C11H15NO2 (P2_1, #4)
functional: r²SCAN+rVV10
me*[100]: 1.7 m_e
me*[010]: 5.1 m_e

Ac1 Na2 Nd1 Te4 (P2/m, #10)
functional: r²SCAN+rVV10
me*[010]: 0.45 m_e
effective mass of electrons at an angle of 3° to the crystallographic c axis: 0.46 m_e
electron effective mass m* along a direction tilted 3° from the reciprocal axis a*: 0.62 m_e

beta-Na2S2 (P63/mmc)
functional: r2SCAN meta-GGA
conduction-band effective mass parallel to the ab plane: 0.77 m_e
electron effective mass along the c axis: 0.38 m_e

As1 Ba2 Bi1 Zn1 (P2_1/m, #11)
functional: r²SCAN+rVV10
me*[010]: 0.19 m_e
electron effective mass m* along a direction tilted 8° from the reciprocal axis a*: 0.69 m_e
effective mass of electrons at an angle of 8° to the crystallographic c axis: 0.78 m_e